Calculated properties

Task: estimate the r2SCAN result for double perovskite Ba2YIrO6.
Answer: ρ_calc 7.42 g/cm^3, atomization energy per atom 5.87 eV per atom and total DOS at the Fermi energy 0.301 per eV per atom

Task: estimate the r²SCAN+rVV10 result for GeBrF (space group Pna2_1, No. 33).
Answer: ρ_calc 4.13 g/cm^3, energy relative to the most stable decomposition products 23 meV per atom and atomization energy per atom 3.51 eV per atom

Q: What does r²SCAN+U give for Rb2Ti3F14 (space group P-6, No. 174)?
A: The ρ_calc is 2.92 g/cm^3 and the energy relative to the most stable decomposition products is 51 meV per atom.

Q: What does r²SCAN+D4 give for (NO2)BrF6 (space group C2/m, No. 12)?
A: The ρ_calc is 3.00 g/cm^3 and the energy relative to the most stable decomposition products is 1 meV per atom.

Task: estimate the r2SCAN result for LiThMnGe2 (space group P4_2/mmc, No. 131).
Answer: ρ_calc 7.74 g/cm^3, atomization energy per atom 4.31 eV per atom and total DOS at the Fermi energy 0.256 per eV per atom

Q: What does PBE give for Y2RhPtGa2 (space group Pmn2_1, No. 31)?
A: The ρ_calc is 8.75 g/cm^3, the energy relative to the most stable decomposition products is -1 meV per atom, the atomization energy per atom is 5.15 eV per atom and the total DOS at the Fermi energy is 0.43 per eV per atom.

Task: estimate the r2SCAN result for Ru2Be3 (space group P4/mbm, No. 127).
Answer: ρ_calc 7.66 g/cm^3, energy relative to the most stable decomposition products -36 meV per atom, atomization energy per atom 5.22 eV per atom and total DOS at the Fermi energy 0.07 per eV per atom

Q: What does r²SCAN+rVV10 give for Cu2GaAlS4 (space group I-4, No. 82)?
A: The ρ_calc is 4.00 g/cm^3, the energy relative to the most stable decomposition products is 1 meV per atom and the atomization energy per atom is 4.26 eV per atom.